[r2SCAN+rVV10] MoPo3O9 in R-3: static dielectric constant = 61.5
[DFT (r2SCAN)] alpha-ruthenium tetraphosphide in P21/c: static dielectric constant = 19.8
[r2SCAN+rVV10] TlBiTe2 in R-3m: static dielectric constant = 95.3
[DFT (r2SCAN)] ε-cadmium iodate: static dielectric constant = 11.4
[DFT (r2SCAN)] strontium hexafluorosilicate in R-3m: static dielectric constant = 8.5
[r2SCAN+rVV10] sodium zirconate in C2/m: static dielectric constant = 13.1
[DFT (r2SCAN)] NaGaGeO4 in I-4: static dielectric constant = 6.2
[hybrid DFT (HSE06)] Ca2WO5 in P21/c: static dielectric constant = 23.9